| formula | symmetry | system | functional | surface relaxation Δz of the outer Au atoms (relative to the slab center, outward positive) [Å] |
|---|---|---|---|---|
| (103)-oriented tetragonal Au2CaGe2 surface | I4/mmm | top layer Au, then Ge | DFT-r2SCAN | -0.45 |